Task: estimate the DFT-r2SCAN result for Mg₁₁Ba (No. 141).
Answer: formation energy from the elements -0.06 eV/atom

Q: What does DFT-r2SCAN give for In₄ZnHf₅ (No. 123)?
A: The formation energy from the elements is -0.24 eV/atom.